Simulation summary

orthorhombic perovskite barium cerate (#62) / DFT (r2SCAN) / cell volume (Z = 4): 343.0 Å³
Sn₂GeSe₃ (#164) / PET-MAD-S 1.6 (machine-learned potential) / cell volume: 154.2 Å³ / number of atoms in the cell: 6 / volume per atom: 25.70 Å³
CdGe(PO₄)₂ (#12) / DFT (r2SCAN) / cell volume (Z = 2): 273.4 Å³
Sc2InAlN4 (P4mm) / PET-MAD-S 1.6 (machine-learned potential) / cell volume (8 atoms): 87.70 Å³
Sc3ZnAlIn (I4/mmm) / DFT-PBEsol / cell volume (24 atoms): 467.8 Å³
hcp hafnium / DFT (r2SCAN) / cell volume: 44.52 Å³ / number of atoms in the cell: 2
LuAlO3 (Cm) / MACE-MPA-0+D3(BJ) (machine-learned potential) / cell volume (Z = 4): 219.8 Å³
Ba₂GaBiO₆ (#225) / DFT-PBEsol / cell volume: 553.2 Å³ / number of atoms in the cell: 40